We ran r²SCAN+rVV10 on potassium niobium selenide (KNbSe₂) (R3m, #160) and found that its shear modulus G is 42 GPa and its modulus of elasticity in tension is 104 GPa.
When Ti₅Si₂Sb (I4/mcm, #140) is calculated with r²SCAN, the formation energy from the elements is -0.74 eV/atom.
We ran GAM on CuIn₂AsSe₂ (1 0 0) (I4̄m2, #119) (film thickness 6.3 Å) and found that its work function φ is 4.44 eV.
We ran r²SCAN on Fr₂Al₂Sb₂O₇ (P3̄m1, #164) and found that its calculated direct band gap is 4.11 eV, its calculated band gap including spin-orbit coupling is 4.04 eV and its calculated lowest direct energy gap with spin–orbit effects is 4.08 eV.
When AlSb₂O₆ (P321, #150) is calculated with r²SCAN, the bandwidth of hyperbolic dispersion is 0.22 eV and the interband ε_2 averaged over 800–2500 nm is 1.6.
When vanadium selenide (VSe₂) (Cmce, #64) is calculated with r²SCAN+rVV10, the energy above the ground-state hull is 8 meV per atom, the atomization energy per atom is 4.29 eV/atom and the crystal density is 5.59 g cm⁻³.
We ran r²SCAN+D3(BJ) on HfZrS₃Te (Cm, #8) (remark: without LO-TO splitting) and found that its highest-frequency Γ mode without LO–TO splitting is 313 1/cm.
We ran r²SCAN on the Hf-Pd-Pt compound Hf₂PdPt (Amm2, #38) and found that its second-order elastic constant C44 is 14.5 GPa, its second-order elastic constant C55 is 84.8 GPa and its second-order elastic constant C66 is 95.1 GPa.
We ran r²SCAN+SOC on valence-band holes in hafnium titanium nitride (HfTi₂N₄) (Cmcm, #63) (remark: The undoped crystal's own electrons and holes change the coefficient by 10 μV/K or more up to 10²¹ per cm³ at 300 K, up to 10²¹ at 600 K and up to 10²¹ at 900 K, and the second set's often at heavier doping and lower temperature too. Those values hang on the overlap, and on giving electrons and holes the same relaxation time. r2SCAN can close a real gap. HSE06 gives these bands no gap) and found that its peak thermoelectric power factor per relaxation time at room temperature is 0.78 ×10¹⁰ W/(m K² s), its peak thermoelectric power factor per relaxation time at 600 K is 4.3 ×10¹⁰ W/(m K² s) and its peak thermoelectric power factor per relaxation time at 900 K is 8.5 ×10¹⁰ W/(m K² s).
We ran r²SCAN on LiSr3Be3(BO3)3F4 (R3m) and found that its ab-plane effective electron mass is 0.60 mₑ and its electron m* (∥ c) is 0.52 mₑ.
We ran r²SCAN+SOC on electron carriers in zinc telluride (ZnTe) (P6₄22, #181) (remark: The undoped crystal's own electrons and holes change the coefficient by 10 μV/K or more up to 10¹⁸ per cm³ at 900 K, and the second set's often at heavier doping and lower temperature too. Those values hang on the gap, and on giving electrons and holes the same relaxation time. r2SCAN usually makes a gap too narrow. HSE06 gives these bands a gap of 1.28 eV) and found that its peak thermoelectric power factor per relaxation time at room temperature is 6.1 ×10¹⁰ W/(m K² s), its peak thermoelectric power factor per relaxation time at 600 K is 25 ×10¹⁰ W/(m K² s) and its peak thermoelectric power factor per relaxation time at 900 K is 51 ×10¹⁰ W/(m K² s).
When the Zr-V-Mn compound ZrV₂Mn₃ (P4/mmm, #123) is calculated with r²SCAN+SOC, the orbital contribution to the V magnetic moment with spins oriented along the c axis is -0.022 Bohr magnetons and the m_orb(V) for M ∥ a is -0.023 Bohr magnetons.